orthorhombic MgRb$_2$Te$_2$ (No. 72) was studied in AMSET without the carriers' screening of phonons (r2SCAN's bands fitted to HSE06's, with spin-orbit coupling), where its mobility of electrons at 300 K by AMSET equals 44 cm²/(V s), its peak power factor with electrons at 300 K by AMSET equals 1.2 μW/(cm K²), its Seebeck coefficient with 10¹⁹ electrons per cm³ at 300 K by AMSET equals -146 μV/K, its peak figure of merit with electrons at 300 K for an assumed lattice equals 0.04, its mobility of electrons at 300 K by AMSET along the second-best axis equals 44 cm²/(V s) and its rate at which polar phonons scatter electrons in the pure crystal at 300 K equals 157.9 per ps.
Measurements on ZnSnO3 (amorphous) find an electron mobility of 30 cm²/(V s) (film, equal parts ZnO and SnO2). Within AMSET (r2SCAN's bands fitted to HSE06's, with spin-orbit coupling), LiNbO3-type ZnSnO3 (R3c) (temperature: 300, bands: hse06, carriers: electrons, doping: 19) is found to have a mobility of electrons at 300 K by AMSET of 183 cm²/(V s), a mobility of electrons at 300 K by AMSET along the second-best axis of 184 cm²/(V s), a share of polar phonons in the pure crystal's scattering of electrons at 300 K of 94 %, a rate at which polar phonons scatter electrons in the pure crystal at 300 K of 37.1 per ps, a mobility with 10¹⁹ electrons per cm³ at 300 K by AMSET of 172 cm²/(V s) and a conductivity with 10¹⁹ electrons per cm³ at 300 K by AMSET of 276 S/cm.